Computed values

According to DFT-r2SCAN, tetragonal Zn2Mg4Ca in P42/mnm, no. 136 has a lightness in the CIE L*a*b* color space of 92, a CIELAB a* (+ red, − green) of -1, a CIELAB b* of 3 and a chroma C* of 3.
According to DFT-r2SCAN, monoclinic Zn2Pd8Ta in C2/m, no. 12 has a lightness in the CIE L*a*b* color space of 82, a CIELAB a* (+ red, − green) of -1, a CIELAB b* of -1 and a chroma C* of 2.
At the DFT-r2SCAN level, cubic BiCoSc in F-43m, no. 216 shows a lightness in the CIE L*a*b* color space of 71, a CIELAB a* (+ red, − green) of 1, a CIELAB b* of -2 and a chroma C* of 2.
At the r²SCAN+rVV10 level, triclinic TlCsSb in P-1, no. 2 shows a lightness in the CIE L*a*b* color space of 66, a CIELAB a* (+ red, − green) of 1, a CIELAB b* of -9 and a chroma C* of 9.